r2SCAN gives the 119Sn nuclear gamma resonance (NGR) spectrum of Rh3Sn4Sr2Zn [P-4m2, #115] a mean isomer shift against CaSnO3 or SnO2 of 1.76 mm/s.